Calculated properties

Task: estimate the r2SCAN result for AgAu$_5$P [P4/mmm, #123].
Answer: unit cell volume (Z = 1) 125.3 Å³ and volume per atom 17.90 Å³

Q: What does PBEsol give for CaMgAgGaSe$_4$ [I-4, #82]?
A: The volume of the conventional unit cell is 432.9 Å³, the number of atoms in the cell is 16 and the volume per atom is 27.06 Å³.

Task: estimate the MACE-MPA-0 (machine-learned potential) result for YC$_2$ [P6/mmm, #191].
Answer: unit cell volume (3 atoms) 30.53 Å³

Q: What does r2SCAN give for Mo2O3 [Pbcn]?
A: The conventional cell volume (20 atoms) is 207.2 Å³.

Task: estimate the PBEsol result for Ba$_2$TiPbO$_6$ [Amm2, #38].
Answer: unit cell volume 287.9 Å³, number of formula units Z 2 and volume per atom 14.40 Å³

Q: What does r²SCAN+U give for MnSnGeO$_5$ [P-1, #2]?
A: The unit cell volume is 207.8 Å³ and the number of atoms in the cell is 16.

Q: What does r2SCAN give for SnGe3Se8 [C2]?
A: The conventional cell volume is 704.1 Å³, the number of formula units Z is 2 and the volume per atom is 29.34 Å³.

Task: estimate the r2SCAN result for MnCoAl2 [P4/mmm].
Answer: unit cell volume 49.56 Å³, number of formula units Z 1 and volume per atom 12.39 Å³